Computed values

| Compound | Space group | Functional | Threshold energy for direct absorption of 1 per micrometer [eV] | Computed absorption onset energy minus bandgap [eV] | Threshold energy for direct absorption of 10 per micrometer [eV] | α_dir(589 nm) [per μm] | Theoretical maximum power conversion efficiency of a 0.5 μm thick solar cell from direct absorption [%] |
|---|---|---|---|---|---|---|---|
| C₇H₁₃NO₂S₂ | #4 | r2SCAN+rVV10 shifted to the HSE06 gap | 5.66 | 0.30 | 6.83 | 0.00 | 0.0 |
| F₆SiZn | #148 | r2SCAN shifted to the HSE06 gap | 9.36 | 0.75 | 9.84 | 0.00 | 0.0 |
| Ge₂NaO₆V | #15 | r2SCAN+U shifted to the HSE06 gap | 3.55 | 0.20 | 5.56 | 0.00 | 0.6 |
| CaAcAl3O7 | P21 | r2SCAN shifted to the HSE06 gap | 5.95 | 0.25 | 7.04 | 0.00 | 0.0 |
| C₁₃H₁₈N₂O₄ | #9 | r2SCAN+rVV10 shifted to the HSE06 gap | 4.11 | 0.02 | 4.12 | 0.00 | 0.0 |
| RbBi2(SeO3)F5 | P21/c | r2SCAN shifted to the HSE06 gap+SOC | 3.99 | 0.01 | 4.47 | 0.00 | 0.0 |
| TlIn3Br8 | C2/m | r2SCAN+rVV10 shifted to the HSE06 gap | 3.37 | 0.03 | 4.32 | 0.00 | 1.8 |
| Bi₃NbO₇ | #2 | r2SCAN shifted to the HSE06 gap+SOC | 3.49 | 0.24 | 3.81 | 0.00 | 1.3 |
| KLiO₄Y₂ | #63 | r2SCAN shifted to the HSE06 gap | 5.72 | 0.54 | 6.11 | 0.00 | 0.0 |
| CsI₄KNa₂ | #10 | r2SCAN shifted to the HSE06 gap+SOC | 4.40 | 0.05 | 5.44 | 0.00 | 0.0 |
| Cl₅FrTl₄ | #71 | r2SCAN+rVV10 shifted to the HSE06 gap | 3.67 | 0.10 | 4.25 | 0.00 | 0.6 |
| β-KSiH3 | Pnma | r2SCAN shifted to the HSE06 gap | 3.29 | 0.06 | 3.45 | 0.00 | 2.3 |
| CaGa₂N₄Si | #121 | r2SCAN shifted to the HSE06 gap | 3.54 | 0.43 | 4.86 | 0.00 | 0.9 |
| C₁₀H₁₀MnN₄O₁₀ | #14 | r2SCAN+rVV10 shifted to the HSE06 gap | 4.90 | 1.51 | 5.51 | 0.00 | 0.7 |
| Li4CoCr3O8 | P2/m | r2SCAN+U shifted to the HSE06 gap | 4.04 | 0.12 | 4.28 | 0.00 | 0.0 |
| C₇H₅ClN₂O | #14 | r2SCAN+rVV10 shifted to the HSE06 gap | 4.48 | 0.31 | 4.51 | 0.00 | 0.0 |